Formula  Space group  Method  Result
tetragonal Y₅AgTe₄  No. 87  r2SCAN+rVV10  magnetic moment 0.0 μB per atom
monoclinic Fr₂U₃S₈  No. 12  r2SCAN+rVV10  volume 35 Å³ per atom